Calculated properties

SG4 predicts that Ti3ZnN2 (P63/mmc) has a unit-cell volume (12 atoms) of 139.9 Å³ and a volume per atom of 11.66 Å³.

SevenNet-l3i5 (machine-learned potential) gives Pt4PbBi2Sb (Pmm2) a unit-cell volume (Z = 1) of 184.1 Å³.

PET-MAD-S 1.6 (machine-learned potential) predicts that CaLu2Au3 (P4/mmm, no. 123) has a unit-cell volume (Z = 1) of 133.0 Å³.

SevenNet-l3i5 (machine-learned potential) gives Sc4Rh3Cu (P4/mmm) a unit-cell volume (8 atoms) of 136.0 Å³.